{"formula": "C6H4N2O7", "sg": "P21", "xc": "r2SCAN+rVV10", "stiffness coefficient c46 [GPa]": -4.2}
{"formula": "La2PdCuGe2", "sg": "P-6m2", "xc": "r2SCAN meta-GGA", "stiffness coefficient c11 [GPa]": 155, "stiffness coefficient c12 [GPa]": 81.4, "stiffness coefficient c13 [GPa]": 50.7, "stiffness coefficient c33 [GPa]": 120, "stiffness coefficient c44 [GPa]": 37.9}
{"formula": "Hf4NbC4", "sg": "I4/m", "xc": "r2SCAN meta-GGA", "stiffness coefficient c16 [GPa]": 2.4}
{"formula": "Zr6GaTe", "sg": "I4/mmm", "xc": "r2SCAN meta-GGA", "stiffness coefficient c11 [GPa]": 188, "stiffness coefficient c12 [GPa]": 58.5, "stiffness coefficient c13 [GPa]": 73.4, "stiffness coefficient c33 [GPa]": 150, "stiffness coefficient c44 [GPa]": 63.8, "stiffness coefficient c66 [GPa]": 10.4}